compound & symmetry & theory & remark & result \\
\hline
FeHf(BO3)2 & P-1 & r2SCAN+U & the magnetic order is undecided & largest atomic moment 3.52 μB; magnetisation 0.00 T; lead of parallel spins over the best other order -0.5 meV per magnetic atom \\
Mg2SbI & P-3m1 & r2SCAN+rVV10 & or more & hole mass in the heaviest direction 50 mₑ \\
CuNiF4 (copper nickel fluoride) & P21/c & r2SCAN & - & density 5.35 g/cm³; energy above competing phases 51 meV/atom; cohesive energy 4.00 eV/atom \\
Al2AsP & P-4m2 & PBE & - & volume 22 Å³ per atom \\